ZrRuFeSn (space group P42/mmc) was studied in GGA-PBEsol, where its cell volume V equals 124.7 Å³ and its number of atoms in the cell equals 8.

orthorhombic HfNTi (space group Pmn21) was studied in BLYP, where its volume of the unit cell (6 atoms) equals 86.89 Å³.

Within r²SCAN, rhombohedral Al2C3V5 (space group R-3m) is found to have a unit cell volume (hexagonal axes, Z = 3) of 337.5 Å³.

Within PBE+D3(BJ), rhombohedral SSb3ScTe5 (space group R3m) is found to have a conventional cell volume (hexagonal axes) of 882.7 Å³ and a number of atoms in the cell of 30.

Within r²SCAN, CsRbIrClBr5 (space group Imm2) is found to have a unit cell volume (Z = 2) of 584.1 Å³.

Within r²SCAN, Nb2MoRu (space group P4/mmm) is found to have a volume of the unit cell (Z = 1) of 65.01 Å³.

trigonal N3VW (space group P3m1) was studied in r²SCAN, where its unit cell volume (5 atoms) equals 45.70 Å³.

rhombohedral Cl5N (space group R3m) was studied in rev-vdW-DF2, where its volume of the conventional unit cell (hexagonal axes, 18 atoms) equals 433.6 Å³.

HfTiO4 (space group P21212) was studied in PW91, where its unit cell volume equals 137.3 Å³, its number of atoms in the cell equals 12 and its volume per atom equals 11.44 Å³.

tetragonal CuNaTe2Zn (space group I-4m2) was studied in r²SCAN, where its cell volume V equals 254.1 Å³, its number of formula units Z equals 2 and its volume per atom equals 25.41 Å³.

Within PET-MAD-S 1.6 (machine-learned potential), monoclinic HgS2TeZn2 (space group Cm) is found to have a volume of the conventional unit cell (12 atoms) of 292.1 Å³.

Within r²SCAN, monoclinic NbO4Tc (space group C2/m) is found to have a unit-cell volume of 271.0 Å³ and a number of formula units Z of 4.

Within r²SCAN, ZnMnSnS4 (space group Imma) is found to have a unit-cell volume of 573.4 Å³ and a number of formula units Z of 4.

Within GGA-PBEsol, monoclinic ordered Cd0.25Hg0.75Te (space group Cm) is found to have a volume of the conventional unit cell of 554.9 Å³, a number of atoms in the cell of 16 and a volume per atom of 34.68 Å³.

Within MEAM (force field), rhombohedral Cu5Ni2 (space group R-3m) is found to have a volume of the unit cell (hexagonal axes, 21 atoms) of 242.1 Å³.

Within GGA-PBEsol, orthorhombic AgSiY (space group Pnma) is found to have a unit cell volume (12 atoms) of 232.3 Å³.

Y4Ti4SiGe3 (space group I4mm) was studied in r²SCAN, where its conventional cell volume (24 atoms) equals 501.4 Å³ and its volume per atom equals 20.89 Å³.

Within SevenNet-l3i5 (machine-learned potential), tetragonal Mg2O4Si (space group I4/mmm) is found to have a unit-cell volume of 131.2 Å³, a number of atoms in the cell of 14 and a volume per atom of 9.371 Å³.

Within GGA-PBEsol, BaAgF5 (space group P-1) is found to have a unit cell volume of 222.4 Å³ and a number of atoms in the cell of 14.

Within r²SCAN, In2W2O5 (space group Immm) is found to have a conventional cell volume of 259.0 Å³ and a number of formula units Z of 2.

AgZr3 (space group P-6m2) was studied in HISS+SOC, where its unit cell volume equals 89.25 Å³ and its number of formula units Z equals 1.

Within r²SCAN+rVV10, orthorhombic BrCsF4 (space group Immm) is found to have a volume of the unit cell of 450.0 Å³, a number of atoms in the cell of 24 and a volume per atom of 18.75 Å³.

Within GGA-PBE, cubic Cd3In (space group Pm-3m) is found to have a unit cell volume of 95.80 Å³ and a number of atoms in the cell of 4.

Within r²SCAN+rVV10, trigonal Hf2S8TaV (space group P3m1) is found to have a cell volume V of 245.2 Å³ and a number of atoms in the cell of 12.

Within HSE06, murdochite-type Mg6MnO8 is found to have a cell volume of 583.8 Å³, a number of formula units Z of 4 and a volume per atom of 9.730 Å³.

Within rev-vdW-DF2, rhombohedral CHf2N3Zr2 (space group R-3m) is found to have a volume of the unit cell (hexagonal axes, 24 atoms) of 287.2 Å³.

monoclinic S2Se (space group C2) was studied in MACE-MPA-0+D3(BJ) (machine-learned potential) (remark: doubtful: it relaxed to a cell whose proportions differ from the given one's by over 8%), where its unit cell volume equals 163.4 Å³, its number of atoms in the cell equals 6 and its volume per atom equals 27.23 Å³.

Within r²SCAN, WPt (space group P4/nmm) is found to have a unit-cell volume of 62.08 Å³, a number of formula units Z of 2 and a volume per atom of 15.52 Å³.

orthorhombic O2SSr (space group Aea2) was studied in SevenNet-0 (machine-learned potential), where its volume of the unit cell equals 268.8 Å³, its number of atoms in the cell equals 16 and its volume per atom equals 16.80 Å³.

Within r²SCAN, monoclinic As2KLiSi (space group C2/m) is found to have a cell volume V of 466.2 Å³, a number of atoms in the cell of 20 and a volume per atom of 23.31 Å³.

Within GGA-PBEsol, orthorhombic ordered AcMg0.5Cd1.5Al2 (space group C222) is found to have a unit-cell volume of 473.6 Å³ and a number of atoms in the cell of 20.

Within r²SCAN+U+rVV10, monoclinic MnNaO2 (space group P21/c) is found to have a unit-cell volume (8 atoms) of 84.08 Å³.